First-principles data

Crystal; Symmetry; Functional; Result
MgTi3Ir4; R-3m; HSE06; "unit cell volume (hexagonal axes) 355.6 Å³; number of atoms in the cell 24"
HfCoRh2; P4/mmm; r²SCAN; unit cell volume (4 atoms) 58.84 Å³
YCu2Ge2; I4/mmm; r²SCAN; "unit cell volume 166.8 Å³; number of formula units Z 2; volume per atom 16.68 Å³"
Li2TlAsBr6; R-3; PBEsol; "unit cell volume (hexagonal axes) 892.5 Å³; number of formula units Z 3"
CsInCl3; I4/m; BLYP; "unit cell volume (100 atoms) 3721 Å³; volume per atom 37.21 Å³"
Al7InP8; P-3m1; r²SCAN; "unit cell volume 266.0 Å³; number of atoms in the cell 16"
La5PSe4; I4/mmm; r2SCAN+rVV10; "unit cell volume 559.6 Å³; number of formula units Z 2"
Pd; I4/mmm; MACE-MPA-0 (machine-learned potential); "unit cell volume 31.53 Å³; number of atoms in the cell 2"